First-principles data

1. C2H9Ag2N2S3Sb (Pc): r2SCAN+rVV10 and r2SCAN (remark: signs depend on the cell's orientation) piezoelectric strain tensor component d31 -0.6 pC/N, piezoelectric strain tensor component d32 1.4 pC/N, piezoelectric strain tensor component d33 -6.4 pC/N, piezoelectric strain tensor component d35 1.5 pC/N
2. monoclinic MgFeCr4O8 (Cm): r2SCAN+U and HSE06 (remark: signs depend on the cell's orientation) piezoelectric strain tensor component d11 0.3 pC/N, piezoelectric strain tensor component d12 0.4 pC/N, piezoelectric strain tensor component d13 -0.7 pC/N, piezoelectric strain tensor component d15 -0.4 pC/N, piezoelectric strain tensor component d24 -1.5 pC/N, piezoelectric strain tensor component d26 -2.6 pC/N
3. orthorhombic CsVO(PO4) (P2_12_12_1): r2SCAN+U and HSE06 (remark: signs depend on the cell's orientation) piezoelectric strain tensor component d14 -4.0 pC/N, piezoelectric strain tensor component d25 -3.5 pC/N, piezoelectric strain tensor component d36 -2.3 pC/N
4. Mn3B7O13F boracite: r2SCAN+U and HSE06 (remark: signs depend on the cell's orientation) piezoelectric strain tensor component d15 -1.8 pC/N, piezoelectric strain tensor component d22 1.2 pC/N, piezoelectric strain tensor component d31 -0.4 pC/N, piezoelectric strain tensor component d33 2.8 pC/N
5. triclinic Mg2MnMoO6 (P1): r2SCAN+U and HSE06 (remark: signs depend on the cell's orientation) piezoelectric strain tensor component d31 -0.6 pC/N, piezoelectric strain tensor component d32 -0.9 pC/N, piezoelectric strain tensor component d33 3.1 pC/N, piezoelectric strain tensor component d34 -2.7 pC/N, piezoelectric strain tensor component d35 0.4 pC/N, piezoelectric strain tensor component d36 0.4 pC/N
6. triclinic Ag2AlSbS4 (P1): r²SCAN (remark: signs depend on the cell's orientation) piezoelectric strain tensor component d11 -15.4 pC/N, piezoelectric strain tensor component d12 1.0 pC/N, piezoelectric strain tensor component d13 1.6 pC/N, piezoelectric strain tensor component d14 12.2 pC/N, piezoelectric strain tensor component d15 -1.3 pC/N, piezoelectric strain tensor component d16 -11.2 pC/N
7. Ba2Ti11O24 (P1): r²SCAN (remark: signs depend on the cell's orientation) piezoelectric strain tensor component d31 -0.9 pC/N, piezoelectric strain tensor component d32 0.2 pC/N, piezoelectric strain tensor component d33 2.6 pC/N, piezoelectric strain tensor component d34 -6.3 pC/N, piezoelectric strain tensor component d35 -2.6 pC/N, piezoelectric strain tensor component d36 -6.0 pC/N
8. orthorhombic Lu3AlO6 (Cmc2_1): r²SCAN (remark: signs depend on the cell's orientation) piezoelectric strain tensor component d15 6.6 pC/N, piezoelectric strain tensor component d24 3.5 pC/N, piezoelectric strain tensor component d31 -0.3 pC/N, piezoelectric strain tensor component d32 -1.9 pC/N, piezoelectric strain tensor component d33 1.9 pC/N
9. orthorhombic As2O5: r²SCAN (remark: signs depend on the cell's orientation) piezoelectric strain tensor component d14 1.6 pC/N, piezoelectric strain tensor component d25 -0.5 pC/N, piezoelectric strain tensor component d36 0.7 pC/N
10. triclinic Ba3SrMo4O16 (P1): r²SCAN (remark: signs depend on the cell's orientation) piezoelectric strain tensor component d31 0.1 pC/N, piezoelectric strain tensor component d32 0.6 pC/N, piezoelectric strain tensor component d33 -0.8 pC/N, piezoelectric strain tensor component d34 -0.9 pC/N, piezoelectric strain tensor component d35 -1.2 pC/N, piezoelectric strain tensor component d36 -1.4 pC/N
11. LaMoN3 (R3c): r²SCAN (remark: signs depend on the cell's orientation) piezoelectric strain tensor component d15 -258 pC/N, piezoelectric strain tensor component d22 -62.6 pC/N, piezoelectric strain tensor component d31 -0.7 pC/N, piezoelectric strain tensor component d33 -16.7 pC/N
12. polar orthorhombic ZrO2: r²SCAN (remark: signs depend on the cell's orientation) piezoelectric strain tensor component d15 3.6 pC/N, piezoelectric strain tensor component d24 -8.6 pC/N, piezoelectric strain tensor component d31 3.8 pC/N, piezoelectric strain tensor component d32 3.0 pC/N, piezoelectric strain tensor component d33 1.9 pC/N
13. orthorhombic Au2(SeO3)2(SeO4) (Cmc2_1): r2SCAN+rVV10 and r2SCAN (remark: signs depend on the cell's orientation) piezoelectric strain tensor component d15 11.9 pC/N, piezoelectric strain tensor component d24 37.3 pC/N, piezoelectric strain tensor component d31 -1.1 pC/N, piezoelectric strain tensor component d32 -0.4 pC/N, piezoelectric strain tensor component d33 8.6 pC/N
14. Na2PtS2 (Cmc21): r²SCAN (remark: signs depend on the cell's orientation) piezoelectric strain tensor component d15 -6.3 pC/N, piezoelectric strain tensor component d24 -3.3 pC/N, piezoelectric strain tensor component d31 -0.1 pC/N, piezoelectric strain tensor component d32 0.6 pC/N, piezoelectric strain tensor component d33 1.0 pC/N
15. SrLaAsTe (R3m): r2SCAN+rVV10 and r2SCAN (remark: signs depend on the cell's orientation) piezoelectric strain tensor component d15 -3.6 pC/N, piezoelectric strain tensor component d22 0.6 pC/N, piezoelectric strain tensor component d31 -1.1 pC/N, piezoelectric strain tensor component d33 1.9 pC/N
16. monoclinic Cu2In2Te3S (C2): r2SCAN+rVV10 and r2SCAN (remark: signs depend on the cell's orientation) piezoelectric strain tensor component d14 1.0 pC/N, piezoelectric strain tensor component d16 -1.2 pC/N, piezoelectric strain tensor component d21 0.3 pC/N, piezoelectric strain tensor component d22 0.1 pC/N, piezoelectric strain tensor component d23 0.8 pC/N, piezoelectric strain tensor component d25 -0.1 pC/N
17. zinc blende MnTe: r2SCAN+rVV10 and PBEsol+U (remark: signs depend on the cell's orientation) piezoelectric strain tensor component d14 1.9 pC/N
18. half-Heusler TaCoSn (F-43m): r²SCAN (remark: signs depend on the cell's orientation) piezoelectric strain tensor component d14 -14.5 pC/N
19. RbBe2(BO3)F2 (R32): r²SCAN (remark: signs depend on the cell's orientation) piezoelectric strain tensor component d11 0.2 pC/N, piezoelectric strain tensor component d14 -1.3 pC/N
20. monoclinic Li2ZnGeO4 (Pc): r²SCAN (remark: signs depend on the cell's orientation) piezoelectric strain tensor component d31 0.3 pC/N, piezoelectric strain tensor component d32 -0.3 pC/N, piezoelectric strain tensor component d33 0.0 pC/N, piezoelectric strain tensor component d35 6.4 pC/N
21. monoclinic Ba2NbO(PO4)2F (P2_1): r²SCAN (remark: signs depend on the cell's orientation) piezoelectric strain tensor component d34 0.8 pC/N, piezoelectric strain tensor component d36 0.8 pC/N
22. orthorhombic Sr2MgBiP (Cmc2_1): r2SCAN+rVV10 and r2SCAN (remark: signs depend on the cell's orientation) piezoelectric strain tensor component d15 -5.0 pC/N, piezoelectric strain tensor component d24 -12.3 pC/N, piezoelectric strain tensor component d31 0.6 pC/N, piezoelectric strain tensor component d32 -9.7 pC/N, piezoelectric strain tensor component d33 12.6 pC/N
23. Mg2CdO3 (Cc): r²SCAN (remark: signs depend on the cell's orientation) piezoelectric strain tensor component d11 5.3 pC/N, piezoelectric strain tensor component d12 -5.7 pC/N, piezoelectric strain tensor component d13 0.2 pC/N, piezoelectric strain tensor component d15 6.2 pC/N, piezoelectric strain tensor component d24 6.7 pC/N, piezoelectric strain tensor component d26 -10.6 pC/N
24. BaSrCa2Sb2O (I4mm): r2SCAN+rVV10 and r2SCAN (remark: signs depend on the cell's orientation) piezoelectric strain tensor component d15 4.0 pC/N, piezoelectric strain tensor component d31 3.9 pC/N, piezoelectric strain tensor component d33 -15.3 pC/N